DFT results

Crystal & Symmetry & Functional & High-frequency dielectric constant & Lowest optic-mode frequency ω$_{opt}$,min [cm⁻¹] & Highest phonon frequency at Γ with the non-analytical term correction [cm⁻¹] & Highest principal index of refraction & Largest principal value of Z*(V) [e] \\
\hline
tetragonal LaVO4 & I41/amd & r2SCAN & 3.91 & 84 & 942 & 2.11 & 4.84 \\